DFT results

Pd<sub>5</sub>LaGe<sub>2</sub> in Immm, #71 / r²SCAN / CIELAB lightness L*: 79 / colour parameter a*: 2 / b* (CIELAB color): 4 / CIELAB chroma: 4